First-principles data

| formula | space group | system | experimental value | theory | remark | result |
|---|---|---|---|---|---|---|
| Pd<sub>4</sub>Cu<sub>3</sub>Ge<sub>2</sub> | C2/m, monoclinic | - | - | r²SCAN | - | imaginary dielectric function ε<sub>2</sub> (interband only) at 0.5 eV 56; imaginary dielectric function ε<sub>2</sub> (interband only) at 0.75 eV 46; imaginary dielectric function ε<sub>2</sub> (interband only) at 1 eV 30; imaginary dielectric function ε<sub>2</sub> (interband only) at 1.25 eV 20; imaginary dielectric function ε<sub>2</sub> (interband only) at 1.5 eV 16; imaginary dielectric function ε<sub>2</sub> (interband only) at 2 eV 9.9 |
| C15 HfW<sub>2</sub> | Fd-3m, cubic | (100) slab, terminated by half a layer of W over Hf | - | r²SCAN | - | outward relaxation of surface W atoms relative to the slab center -0.19 Å |
| Hf<sub>2</sub>VAu | P4/mmm, tetragonal | in the Ti<sub>2</sub>VAu lattice | - | HSE06 | - | average DOS within approximately ±0.2 eV of the Fermi level 0.683 states/eV per atom; mean carrier speed at the Fermi energy 5.087 10⁵ m/s |
| Sr3CaMnTi3O12 | Pma2 | - | - | r2SCAN+U | - | average atomic basin volume of strontium from Bader analysis 15.0 Å3; average atomic basin volume of calcium from Bader analysis 11.9 Å3; average atomic basin volume of manganese from Bader analysis 6.6 Å3; average atomic basin volume of titanium from Bader analysis 6.6 Å3; average atomic basin volume of oxygen from Bader analysis 12.3 Å3 |
| TlPtF<sub>6</sub> | R-3, rhombohedral | - | - | r²SCAN | - | formation energy per atom -1.71 eV atom⁻¹ |
| CsI<sub>2</sub> | C2/m, monoclinic | - | - | HSE06 | - | formation energy per atom -1.25 eV atom⁻¹ |
| Ti<sub>5</sub>Ru<sub>6</sub>Al | Immm, orthorhombic | - | - | MACE-MPA-0 (machine-learned potential) | - | incompressibility 239 GPa |
| Ba<sub>3</sub>Mg<sub>3</sub>Zn<sub>8</sub> | Immm, orthorhombic | - | - | r²SCAN | - | imaginary dielectric function ε<sub>2</sub> (interband only) at 0.5 eV 108; imaginary dielectric function ε<sub>2</sub> (interband only) at 0.75 eV 69; imaginary dielectric function ε<sub>2</sub> (interband only) at 1 eV 41; imaginary dielectric function ε<sub>2</sub> (interband only) at 1.25 eV 37; imaginary dielectric function ε<sub>2</sub> (interband only) at 1.5 eV 28; imaginary dielectric function ε<sub>2</sub> (interband only) at 2 eV 17 |
| HfSnS3 | Pnma | - | - | r2SCAN+rVV10 | - | electron m* (∥ b) 0.25 mₑ; c-axis electron effective mass 5.0 mₑ; effective mass of electrons along the crystallographic a axis 9.1 mₑ |
| BaAuGa<sub>2</sub> | R-3m, rhombohedral | - | - | GGA-PBEsol | - | computed bandgap energy 0.00 eV |
| WC-type CrC | - | (11-21) slab | - | r²SCAN | on (11−21), O next to Cr, H to C and Cr | kinetic barrier to dissociation of surface-bound H<sub>2</sub>O with the r2SCAN meta-GGA 0.33 eV; H<sub>2</sub>O dissociation TS energy (r2SCAN) -0.562 eV |
| CoNbO<sub>4</sub> | C2/m, monoclinic | Ti<sub>Nb</sub> | - | HSE06 | - | donor level (1+/0) above E<sub>v</sub> 0.40 eV; donor level (1+/0) below E<sub>c</sub> 2.97 eV; acceptor level (0/1-) above E<sub>v</sub> 0.91 eV; acceptor level (0/1-) below E<sub>c</sub> 2.46 eV |
| ScZr<sub>3</sub>O | Pm-3m, cubic | - | - | r²SCAN | - | incompressibility 120 GPa |
| Tb<sub>2</sub>Pd<sub>2</sub>In | P4/mbm, tetragonal | - | - | r²SCAN | - | incompressibility 93 GPa |
| SrCdZnO3 | P21/m | - | - | r²SCAN | - | V<sub>zz</sub> at the Sr nucleus -1.22 ×10²¹ V/m²; electric field gradient asymmetry η at the strontium nucleus 0.83; magnitude of C<sub>Q</sub>(Sr) 9.03 MHz; position of the highest-frequency peak in the strontium NQR spectrum 1.42 MHz; V<sub>zz</sub> at the Cd nucleus -4.47 ×10²¹ V/m²; electric field gradient asymmetry η at the cadmium nucleus 0.41 |
| Re<sub>3</sub>Ge<sub>7</sub> | Cmcm, orthorhombic | - | - | r²SCAN | - | density of states at the Fermi energy including spin-orbit interaction 0.18 per eV per atom |
| Pd<sub>6</sub>AgAs | C2/m, monoclinic | - | - | r²SCAN | - | real dielectric function ε<sub>1</sub>(633 nm) -8.0; imaginary permittivity ε″ at 633 nm 17 |
| Ba<sub>2</sub>Sr<sub>2</sub>Cu | P4/mmm, tetragonal | V<sub>Cu</sub><sup>0</sup>, 30 atoms per supercell, pure elements as reference | - | HSE06 | doubtful: it includes the strain energy of another functional's geometry | energy of formation -0.03 eV |
| YCoAl<sub>2</sub> | Cmcm, orthorhombic | - | - | r²SCAN | - | orbital-resolved DOS at E<sub>F</sub> for Y 4d (eV⁻¹ per Y atom) 0.80; orbital-resolved DOS at E<sub>F</sub> for Co 3d (eV⁻¹ per Co atom) 0.96; orbital-resolved DOS at E<sub>F</sub> for Al 3p (eV⁻¹ per Al atom) 0.46 |
| In12Ga11Si2P23 | Cm | - | - | r2SCANh | - | computed band-gap energy (incl. SOC) 1.40 eV; density 4.41 g/cc; energy relative to competing phases 55 meV per atom |
| Ca6Rh5O15 | R32 | - | - | r2SCAN shifted to the HSE06 gap | - | zero-frequency electronic refractive index 2.73; ε<sub>inf</sub> 7.43; birefringence in the long-wavelength limit 1.213; double refraction for 589 nm light 0.795; direct absorption onset at α = 1 μm⁻¹ 1.49 eV; computed absorption onset relative to the band gap 0.04 eV |
| NaLiHg2F6 | R-3 | - | - | r²SCAN | - | conduction-band density-of-states effective mass 0.54 mₑ; N<sub>c</sub> at room temperature 1e+19 per cm³; energy distance from the lowest conduction band to the next 2.50 eV; m<sub>h</sub>* 7.9 mₑ; hole density-of-states effective mass 13 mₑ; effective density of states for holes at room temperature 1.2e+21 per cm³ |
| CoSi<sub>3</sub>P<sub>3</sub> | P2<sub>1</sub>, monoclinic | - | - | r²SCAN | - | one-dimensional r.m.s. amplitude of vibration of cobalt atoms at 298 K 0.055 Å; one-dimensional r.m.s. amplitude of vibration of silicon atoms at 298 K 0.067 Å; one-dimensional r.m.s. amplitude of vibration of phosphorus atoms at 298 K 0.064 Å |
| BaYBS<sub>4</sub> | P2<sub>1</sub>/m, monoclinic | - | - | r²SCAN | - | per-atom electron population of the occupied Ba(5p) states 6.0; normalized first moment of the occupied Ba 5p projected density of states about the VBM -12.59 eV; per-atom electron population of the occupied Y(4d) states 1.7; per-atom electron population of the occupied B(2p) states 2.3; per-atom electron population of the occupied S(3p) states 4.8; normalized first moment of the occupied S 3p projected density of states about the VBM -2.43 eV |
| TiMoC<sub>2</sub> | R3m, rhombohedral | - | - | r²SCAN | - | imaginary dielectric function ε<sub>2</sub> (interband only) at 3 eV 25; imaginary dielectric function ε<sub>2</sub> (interband only) at 5 eV 12 |
| B-type AlP3O9 | P21/c | - | AlP3O9 (amorphous): refractive index 1.531 (at 546.1 nm) | r2SCAN shifted to the HSE06 gap | - | zero-frequency electronic refractive index 1.50; ε<sub>inf</sub> 2.24; index of refraction n for 589 nm light 1.50; birefringence in the long-wavelength limit 0.009; double refraction for 589 nm light 0.009; constringence 89 |
| MgGa(CN2)2(OH) | Cc | - | - | r2SCANh | - | ε<sub>inf</sub> 3.38; lowest zone-center optical phonon frequency 62 cm-1; maximum zone-center phonon frequency with LO-TO splitting 3781 cm-1 |
| UCl₂F₂ | C2/m | - | - | HSE06 | - | computed E<sub>g</sub> (direct) 3.54 eV |
| Pb2PdBr6 | P21/c | electrons | - | r2SCAN + SOC | The undoped crystal's own electrons and holes change the coefficient by 10 μV/K or more up to 10¹⁸ per cm³ at 900 K, and the second set's often at heavier doping and lower temperature too. Those values hang on the gap, and on giving electrons and holes the same relaxation time. r2SCAN usually makes a gap too narrow. HSE06 gives these bands a gap of 2.34 eV | Seebeck coefficient S at T = 600 K and doping concentration 1e+18 cm⁻³ -732 μV K⁻¹; Seebeck coefficient S at T = 600 K and doping concentration 1e+19 cm⁻³ -533 μV K⁻¹; Seebeck coefficient S at T = 600 K and doping concentration 1e+20 cm⁻³ -335 μV K⁻¹; Seebeck coefficient S at T = 600 K and doping concentration 1e+21 cm⁻³ -135 μV K⁻¹ |
| tetragonal Na3PS4 | P-421c | - | - | BLYP | the highest polar mode's | TO(Γ) frequency 512 cm-1 |
| CaFe<sub>2</sub>SnO<sub>6</sub> | R3, rhombohedral | - | - | r2SCAN+U | - | average net Bader charge per Ca atom 1.60 e; average net Bader charge per Fe atom 1.90 e; average net Bader charge per Sn atom 2.52 e; average net Bader charge per O atom -1.32 e |
| Sc<sub>2</sub>AlCrO<sub>6</sub> | R3, rhombohedral | - | - | r2SCAN+U | - | shear elastic modulus 103 GPa; E-modulus 264 GPa; Poisson's ratio (μ) 0.28; density 4.32 g/cc; bulk modulus B 197 GPa; A^U 0.18 |